DFT results

r2SCAN meta-GGA gives Al2Nb3C in P4_132 a per-axis rms displacement of Nb atoms from equilibrium at 298 K of 0.055 Å, a per-axis rms displacement of Al atoms from equilibrium at 298 K of 0.068 Å and a per-axis rms displacement of C atoms from equilibrium at 298 K of 0.065 Å.
r2SCAN+U predicts that Mn2Sr2O5 in Pbam has a per-axis rms displacement of Sr atoms from equilibrium at 298 K of 0.074 Å, a per-axis rms displacement of Mn atoms from equilibrium at 298 K of 0.058 Å and a per-axis rms displacement of O atoms from equilibrium at 298 K of 0.084 Å.